compound, symmetry, functional, result
BAl2N3, Cc, r2SCAN meta-GGA, unit-cell volume (24 atoms) 210.7 Å³
A15 Fe, Pm-3n, MACE-MPA-0 (machine-learned potential), unit-cell volume (8 atoms) 93.17 Å³
Zn3CdHg2O6, Cm, r2SCAN meta-GGA, unit-cell volume 308.0 Å³; number of formula units Z 2
Mg3CO, Cmme, DFT (PBE), unit-cell volume (20 atoms) 283.6 Å³
quartz-type gallium orthophosphate, -, DFT (PBE), unit-cell volume (Z = 3) 244.6 Å³
Na2CuBeAl3Si2, Imm2, r2SCAN meta-GGA, unit-cell volume (18 atoms) 323.8 Å³; volume per atom 17.99 Å³
ordered BeHg0.5Zn0.5Se2, P3m1, PET-OMat-S+D3(BJ) (machine-learned potential), unit-cell volume 168.2 Å³; number of atoms in the cell 8
Na2CuAs, Cmcm, r²SCAN+rVV10, unit-cell volume (Z = 4) 325.9 Å³; volume per atom 20.37 Å³
Ga5P2As3, Cm, GFN1-xTB (tight binding), unit-cell volume 466.7 Å³; number of formula units Z 2
LiHg5, P-62m, r2SCAN meta-GGA, unit-cell volume 140.5 Å³; number of formula units Z 1; volume per atom 23.42 Å³
Ti4AuZn3, P4/mmm, r2SCAN meta-GGA, unit-cell volume (Z = 1) 124.8 Å³
C9H5F3MoO3, P1, HSE06+D3(BJ), unit-cell volume (21 atoms) 253.4 Å³
CeNiAlSi3, Cmcm, DFT (PBEsol), unit-cell volume (Z = 4) 380.5 Å³
ordered Ga0.5Al0.5N, Pmn2_1, DFT (PBEsol), unit-cell volume 87.28 Å³; number of atoms in the cell 8
Ca2BN2I, R-3m, r2SCAN meta-GGA, "unit-cell volume (hexagonal axes, 18 atoms) 362.5 Å³"
hexagonal close-packed titanium, -, PET-OMat-S (machine-learned potential), unit-cell volume (2 atoms) 34.65 Å³